DFT results

CaMn2Sb2 (P21/m) / GGA-PBEsol (remark: another spin order may be lower) / net magnetic moment: 4.75 μB/formula unit
K$_{3}$Np(PO$_{4}$)$_{2}$ (P2$_{1}$/m, #11) / r2SCAN+U / magnetic moment: 4.00 μB/formula unit
Sc$_{2}$BC$_{2}$ (I4/mmm, #139) / r²SCAN / magnetic moment: 0.00 μB per formula unit
Ge$_{2}$ON$_{2}$ (Cmc2$_{1}$, #36) / r²SCAN / net magnetic moment: 0.00 μB per formula unit